Within PET-OMat-S (machine-learned potential), In3Ga3N5As (space group No. 156) is found to have a lowest optical phonon at the zone centre (negative if imaginary) of 22.71 cm⁻¹. Within DFT-PBEsol, Cd6MgSe3Te4 (space group No. 160) is found to have a lowest optical phonon at the zone centre (negative if imaginary) of 17.14 cm⁻¹.